Calculated properties

r²SCAN run on intermetallic Ta4Zn5 (space group #139) finished: Zn–Zn nearest-neighbor distance = 2.68 angstrom, minimum Ta–Zn interatomic distance = 2.74 angstrom
GGA-PBEsol run on YLu2ScO6 (yttrium lutetium scandium oxide) (space group #1) finished: elastic Debye temperature θ_D = 438.2 K